DFT results

orthorhombic MnCeSi$_2$ in Cmcm / r²SCAN / unit-cell volume 298.6 Å³ / number of atoms in the cell 16
YTi2 in R-3m / MACE-MPA-0 (machine-learned potential) / unit-cell volume (hexagonal axes, 9 atoms) 190.4 Å³ / volume per atom 21.15 Å³
orthorhombic TiGeSi in F222 / PET-OMat-S (machine-learned potential) / unit-cell volume (Z = 8) 363.9 Å³ / volume per atom 15.16 Å³
monoclinic RhTa in P2/m / PET-MAD-S 1.6 (machine-learned potential) / unit-cell volume (6 atoms) 93.55 Å³
CdZnTe2 in P3m1 / SevenNet-0 (machine-learned potential) / unit-cell volume 262.7 Å³ / number of formula units Z 2
orthorhombic PtCuKS$_3$ in Cmcm / r²SCAN / unit-cell volume 493.2 Å³ / number of atoms in the cell 24 / volume per atom 20.55 Å³
triclinic Sc$_2$Cl$_2$I$_3$Br in P1 / PET-OMat-S+D3(BJ) (machine-learned potential) / unit-cell volume (8 atoms) 268.1 Å³ / volume per atom 33.52 Å³
tetragonal IrSe$_2$ in P4$_2$/mnm / GAM / unit-cell volume (6 atoms) 130.3 Å³